Simulation summary

Crystal & Space group & Theory & Result \\
\hline
K2GeO2S & C2/m, no. 12 & DFT (r2SCAN) & field gradient Vzz (Ge) 11.8 ×10²¹ V/m²; field gradient's asymmetry (Ge) 0.85; quadrupole coupling size (Ge) 55.9 MHz; highest NQR line (Ge) 8.75 MHz; field gradient Vzz (S) 16.1 ×10²¹ V/m²; field gradient's asymmetry (S) 0.19 \\
Ba2Au2Ge & C2/m, no. 12 & DFT (r2SCAN) & field gradient Vzz (Ge) -8.52 ×10²¹ V/m²; field gradient's asymmetry (Ge) 0.30; quadrupole coupling size (Ge) 40.4 MHz; highest NQR line (Ge) 6.69 MHz \\